In experiments on unstrained TiSi2 (face-centred orthorhombic, Fddd), the Sommerfeld coefficient is 3.36 mJ/(mol K²) (single crystal, low-temperature heat capacity). We ran PBEsol+DMFT on C54 TiSi2 [Fddd] (-1.2% uniaxial strain along [001]) and found that its electronic heat capacity coefficient γ is 2.874 mJ/(mol K²). When BaMgMnS3 [Cmcm] is calculated with r2SCAN meta-GGA, the vibrational entropy (50 K) is 21.0 J/(mol K), the vibrational entropy (100 K) is 65.4 J/(mol K), the vibrational entropy (200 K) is 141.0 J/(mol K), the vibrational entropy (298 K) is 194.4 J/(mol K), the vibrational entropy (600 K) is 294.6 J/(mol K) and the vibrational entropy (1000 K) is 370.2 J/(mol K). When Rh2CaMgGe2 [P4mm] is calculated with PBEsol+DMFT, the electronic heat capacity coefficient γ is 6.876 mJ/(mol K²). We ran r2SCAN meta-GGA on Ni6CaB4 [P-3m1] and found that its energy above hull is 89 meV/atom, its cohesive energy is 5.27 eV/atom, its states at Fermi level is 0.52 per eV per atom, its unenhanced Sommerfeld coefficient is 13.4 mJ/(mol K²) and its density is 5.62 g/cm³. When AlV5Ti2 [P4/mmm] is calculated with PBEsol+DMFT at 600 K with a fixed double counting, the magnetic ions' share of the states at the poorer edge of the gap by DMFT, taken as 0 if there is no gap or a wide band sets it is 0.00 % and the electronic heat capacity coefficient by DMFT is 56.8 mJ/(mol K²). When TiRhBiO6 [P312] is calculated with r2SCAN meta-GGA, the isochoric heat capacity (50 K) is 27.0 J/(mol K), the isochoric heat capacity (100 K) is 70.2 J/(mol K), the isochoric heat capacity (200 K) is 138.6 J/(mol K), the isochoric heat capacity (298 K) is 174.6 J/(mol K), the isochoric heat capacity (600 K) is 209.7 J/(mol K) and the isochoric heat capacity (1000 K) is 218.7 J/(mol K). We ran r²SCAN+rVV10 on Sn3AsS6 [P21/m] and found that its energy above hull is 130 meV/atom, its cohesive energy is 3.53 eV/atom, its states at Fermi level is 0.23 per eV per atom, its unenhanced Sommerfeld coefficient is 5.4 mJ/(mol K²), its density is 4.25 g/cm³ and its formation energy with spin-orbit coupling is -0.333 eV/atom. We ran r2SCAN meta-GGA on MoTaN [P4/nmm] and found that its lowest optical phonon at the zone centre (negative if imaginary) is 112.7 cm⁻¹, its mean linear thermal expansion coefficient at 300 K is 5.046 10⁻⁶/K, its mean Grüneisen parameter at 300 K is 1.761, its heat capacity at constant pressure at 300 K is 62.25 J/(mol K) and its entropy at 298.15 K is 67.74 J/(mol K). We ran r²SCAN+rVV10 on yellow-phase SnCsI3 and found that its vibrational entropy (50 K) is 80.0 J/(mol K), its vibrational entropy (100 K) is 153.5 J/(mol K), its vibrational entropy (200 K) is 236.5 J/(mol K), its vibrational entropy (298 K) is 285.5 J/(mol K), its vibrational entropy (600 K) is 372.5 J/(mol K) and its vibrational entropy (1000 K) is 436.0 J/(mol K). When LaAu6Al [P4/mmm] is calculated with r2SCAN meta-GGA, the energy above hull is 73 meV/atom, the cohesive energy is 3.98 eV/atom, the states at Fermi level is 0.34 per eV per atom, the unenhanced Sommerfeld coefficient is 6.32 mJ/(mol K²), the density is 13.54 g/cm³ and the formation energy with spin-orbit coupling is -0.483 eV/atom. When BaSrRhCu [R3m] is calculated with r²SCAN+rVV10, the energy above hull is 0.0 meV/atom, the cohesive energy is 3.71 eV/atom, the states at Fermi level is 0.41 per eV per atom, the unenhanced Sommerfeld coefficient is 3.84 mJ/(mol K²) and the density is 5.02 g/cm³. When In2PmPrTe4 [P2/m] is calculated with r²SCAN+rVV10 (remark: 4f levels left out), the energy above hull is 44 meV/atom, the states at Fermi level is 0.03 per eV per atom, the unenhanced Sommerfeld coefficient is 0.48 mJ/(mol K²), the density is 6.11 g/cm³ and the formation energy with spin-orbit coupling is -1.141 eV/atom. When Cu3Ge [P63/mmc] is calculated with first-order quasi-harmonic phonons in HSE06 (with r²SCAN's k-mesh correction), the mean linear thermal expansion at 300 K by HSE06 is 20.3 10⁻⁶/K, the mean Grüneisen parameter at 300 K by HSE06 is 2.34, the thermal pressure coefficient at 300 K by HSE06 is 7.32 MPa/K, the Reuss bulk modulus at 300 K by HSE06 is 112.6 GPa, the heat capacity at constant pressure at 300 K by HSE06 is 100.8 J/(mol K) and the volume at 300 K with vibrations by HSE06 is 13.02 Å³ per atom. When InAu3Ca3 [Pnma] is calculated with r2SCAN meta-GGA, the energy above hull is 0.0 meV/atom, the cohesive energy is 3.52 eV/atom, the states at Fermi level is 0.43 per eV per atom, the unenhanced Sommerfeld coefficient is 7.14 mJ/(mol K²), the density is 8.03 g/cm³ and the formation energy with spin-orbit coupling is -0.830 eV/atom. We ran PBEsol+DMFT on WNbSiC3 [Cm] and found that its electronic heat capacity coefficient γ is 6.258 mJ/(mol K²). We ran r2SCAN meta-GGA on Ga4AgPd3Sr2 [P-4m2] and found that its energy above hull is 37 meV/atom, its cohesive energy is 3.65 eV/atom, its states at Fermi level is 0.49 per eV per atom, its unenhanced Sommerfeld coefficient is 11.5 mJ/(mol K²) and its density is 7.18 g/cm³. We ran r2SCAN meta-GGA on Cu9ZrHf2 [R-3m] and found that its energy above hull is 75 meV/atom, its cohesive energy is 4.56 eV/atom, its states at Fermi level is 0.70 per eV per atom, its unenhanced Sommerfeld coefficient is 19.8 mJ/(mol K²), its density is 10.05 g/cm³ and its formation energy with spin-orbit coupling is -0.101 eV/atom. When Sr4H3F5 [P-43m] is calculated with r2SCAN meta-GGA, the mean linear thermal expansion coefficient at 300 K is 16.05 10⁻⁶/K, the mean Grüneisen parameter at 300 K is 1.485, the heat capacity at constant pressure at 300 K is 232.4 J/(mol K) and the entropy at 298.15 K is 274.1 J/(mol K). When Au3NiLa2 [Pmm2] is calculated with r2SCAN meta-GGA, the energy above hull is 44 meV/atom, the cohesive energy is 4.52 eV/atom, the states at Fermi level is 0.72 per eV per atom, the unenhanced Sommerfeld coefficient is 10.14 mJ/(mol K²), the density is 11 g/cm³ and the formation energy with spin-orbit coupling is -0.734 eV/atom. In experiments on YVO4 (I41/amd), the linear thermal expansion coefficient is 7.3 10⁻⁶/K. In experiments on YVO4 (zircon, I41/amd), the heat capacity is 115 J/(mol K) (298 K). We ran DFT (PBEsol) on YVO4 [P4/nbm] and found that its lowest optical phonon at the zone centre (negative if imaginary) is 131.2 cm⁻¹, its mean linear thermal expansion coefficient at 300 K is 7.250 10⁻⁶/K, its mean Grüneisen parameter at 300 K is 1.209, its heat capacity at constant pressure at 300 K is 112.68 J/(mol K) and its entropy at 298.15 K is 108.96 J/(mol K). When HgPb2O2I2 [C2/m] is calculated with r²SCAN+rVV10, the vibrational entropy (50 K) is 67.9 J/(mol K), the vibrational entropy (100 K) is 142.1 J/(mol K), the vibrational entropy (200 K) is 238.0 J/(mol K), the vibrational entropy (298 K) is 300.3 J/(mol K), the vibrational entropy (600 K) is 417.2 J/(mol K) and the vibrational entropy (1000 K) is 505.4 J/(mol K). We ran r2SCAN meta-GGA on Sn2CuPtLa [P21/m] and found that its energy above hull is 1 meV/atom, its cohesive energy is 4.77 eV/atom, its states at Fermi level is 0.42 per eV per atom, its unenhanced Sommerfeld coefficient is 4.90 mJ/(mol K²), its density is 9.52 g/cm³ and its formation energy with spin-orbit coupling is -0.758 eV/atom. When Be2SSe [I-42d] is calculated with DFT (PBEsol), the lowest optical phonon at the zone centre (negative if imaginary) is 156.8 cm⁻¹, the mean electronic relative permittivity is 5.798, the mean linear thermal expansion coefficient at 300 K is 6.155 10⁻⁶/K, the mean Grüneisen parameter at 300 K is 0.800, the heat capacity at constant pressure at 300 K is 75.88 J/(mol K) and the entropy at 298.15 K is 73.76 J/(mol K). We ran r2SCAN meta-GGA on InSc4N5 [I4/m] and found that its lowest optical phonon at the zone centre (negative if imaginary) is 170.7 cm⁻¹, its mean linear thermal expansion coefficient at 300 K is 7.967 10⁻⁶/K, its thermal expansion coefficient across the c axis at 300 K is 7.941 10⁻⁶/K, its thermal expansion coefficient along the c axis at 300 K is 8.018 10⁻⁶/K, its mean Grüneisen parameter at 300 K is 1.803 and its heat capacity at constant pressure at 300 K is 195.2 J/(mol K).